Task: estimate the r2SCAN+rVV10 result for Pnma Ru4Si3(001) on I4/mmm In(001).
Answer: ideal work of separation 2.38 J/m^2, shortest film–substrate distance 2.70 Å and work function difference (Ru4Si3 minus In) 0.50 eV

Task: estimate the r2SCAN result for Rb17CuC18O18N18 in C2.
Answer: calculated bandgap energy 3.70 eV

Task: estimate the r2SCAN+rVV10 result for Nd2(C3H2O6)3·6H2O in No. 155.
Answer: avg. Bader charge (Nd) 2.38 e, avg. Bader charge (H) 0.65 e, avg. Bader charge (C) 1.55 e and avg. Bader charge (O) -1.26 e

Task: estimate the r2SCAN+rVV10 result for AgAlHg2Se4 in No. 121.
Answer: dE_g/dP 41.9 meV/GPa, calculated band gap volume deformation potential -2.39 eV, calculated direct band gap deformation potential ∂Eg,dir/∂ln V -2.39 eV and bulk modulus 57.1 GPa

Q: What does r2SCAN give for Li4Cu2TaVS8 in P-4m2 (temperature: 300)?
A: The phonon thermal conductivity along the c axis at 300 K from r2SCAN Boltzmann transport calculations is 7.68 W/mK.

Task: estimate the r2SCAN+rVV10 result for C14H10CuN6O4 in No. 9.
Answer: mean Cu Bader volume 9.4 Å³, mean C Bader volume 10.3 Å³, mean O Bader volume 15.7 Å³, mean N Bader volume 12.5 Å³ and mean H Bader volume 5.5 Å³

Q: What does r2SCAN+U give for Li5Fe3Ti2O10 in P-1?
A: The largest local moment is 3.98 μB, the μ0M is 0.00 T and the min(E_non-FM) − EFM is -1 meV per magnetic atom.

Task: estimate the r2SCAN result for a CsCl-type ZnZr(110) slab (top layer ZnZr, then ZnZr).
Answer: workfunction 4.10 eV

Q: What does r2SCAN+rVV10 give for a Bi2Sc3Se(102) slab in No. 70?
A: The workfunction is 3.69 eV.

Task: estimate the r2SCAN+rVV10 result for Ag3F8Os in No. 3.
Answer: energy above hull (E_hull) 65 meV atom⁻¹, cohesive energy Ec 3.66 eV/atom, density 6.25 g/cm³ and ΔEf with SOC -1.560 eV/atom

Task: estimate the r2SCAN result for NaGaSiS4 in Cmcm.
Answer: V/N 22.3 A^3/atom

Q: What does r2SCAN give for Al2LaSc in No. 225?
A: The density is 4.240 g/cm³, the average nearest-neighbor distance is 3.116 Å, the lattice parameter a is 7.195 Å and the average nearest-neighbor distance at the 8-coordinate Al site is 3.116 Å.

Q: What does HSE06 give for an alpha-cristobalite beryllium fluoride(001) slab in No. 92 (8.3 Å film)?
A: The calculated bandgap energy is 9.02 eV.

Task: estimate the r2SCAN result for AlLaNiPd in No. 160.
Answer: width of the energy range where the principal components of Re ε differ in sign 0.00 eV and interband ε2 averaged over 800–2500 nm 27

Q: What does r2SCAN+rVV10 give for bcc Cr(111) covered by hexagonal Ta3AlC2(0001)?
A: The ideal work of separation is 4.25 J/m^2, the shortest film–substrate distance is 2.45 Å and the work function difference (Ta3AlC2 minus Cr) is 0.47 eV.

Task: estimate the r2SCAN result for GaAlO2 in R-3m (-1.2% uniaxial strain along [1-100]).
Answer: lowest zone-center optical phonon frequency (negative if imaginary) 120.7 1/cm

Q: What does r2SCAN give for Ge4Ni3Y2Zn in No. 115?
A: The V/N is 16.2 A^3/atom.

Task: estimate the PET-OMat-S (machine-learned potential) result for Ba2AuAs in Fm-3m (on the lattice of Ba2AuSb).
Answer: lowest zone-center optical phonon frequency (negative if imaginary) 39.10 1/cm

Q: What does r2SCAN give for Au6Mg5Zr in No. 71?
A: The principal EFG component Vzz at the Zr site is -2.36 ×10²¹ V/m², the ηQ(Zr) is 0.41, the magnitude of CQ(Zr) is 10.1 MHz and the max. NQR freq. (Zr) is 2.93 MHz.

Q: What does HISS give for Mo2W6Cr in Immm?
A: The density of states within about 0.4 eV of the Fermi energy is 0.327 states/eV per atom.

Q: What does GW (G0W0@r2SCAN) give for Al3GaP4 in No. 25?
A: The calculated lowest direct band-gap energy E_dir is 2.481 eV.

Task: estimate the PET-OMat-S (machine-learned potential) result for Cu2ZnSnS2Se2 in P1 (P1 order with 50% unlike pairs).
Answer: V/N 22.1 A^3/atom

Task: estimate the r2SCAN result for LaSr2Zn6 in No. 191.
Answer: avg. Bader charge (Sr) 1.34 e, avg. Bader charge (La) 1.39 e and avg. Bader charge (Zn) -0.68 e

Q: What does r2SCAN+rVV10 and r2SCAN give for AsBiSe2Te in No. 160?
A: The average longitudinal optical (LO) phonon energy is 19 meV.

Task: estimate the r2SCAN+rVV10 result for BrKS6 in No. 2.
Answer: S–S nearest-neighbor distance 2.05 Å and nearest-neighbour K–Br distance 3.11 Å

Task: estimate the r2SCAN result for Ir3TaZr2 in No. 71.
Answer: V/N 17.9 A^3/atom

Q: What does r2SCAN give for Cl7Ge2Li3 in No. 36?
A: The energy above hull (E_hull) is 58 meV atom⁻¹, the cohesive energy Ec is 3.23 eV/atom and the density is 2.55 g/cm³.

Task: estimate the PBEsol result for orthorhombic lanthanum gallate (remark: doubtful: the cell and its end members may not have kept one structure).
Answer: mixing enthalpy with respect to Pbcn La2O3 and Pbcn Ga2O3 -132.0 meV atom⁻¹

Q: What does r2SCAN+U give for Cu2O24P6SnV3 in No. 1?
A: The avg. Bader charge (Cu) is 1.09 e, the avg. Bader charge (Sn) is 2.76 e, the avg. Bader charge (V) is 2.26 e, the avg. Bader charge (P) is 3.91 e and the avg. Bader charge (O) is -1.47 e.

Task: estimate the r2SCAN+rVV10 result for BrI2OTa in No. 12.
Answer: magnitude of CQ(O) 0.390 MHz, max. NQR freq. (O) 0.111 MHz, principal EFG component Vzz at the Br site 17.7 ×10²¹ V/m², ηQ(Br) 0.83, magnitude of CQ(Br) 132 MHz and max. NQR freq. (Br) 73.2 MHz

Q: What does r2SCAN give for PdPt2Cu in P4/mmm?
A: The color coordinate L* is 87, the color coordinate a* is 0.00, the colour coordinate b* is 4 and the CIELAB chroma C* is 4.

Task: estimate the HSE06 result for C6CoCs2KN6 in No. 14.
Answer: high-frequency dielectric constant 2.30, refractive index 1.52, birefringence 0.012, sub-bandgap reflectance 0.042 and αe 24.8 Å³ per formula unit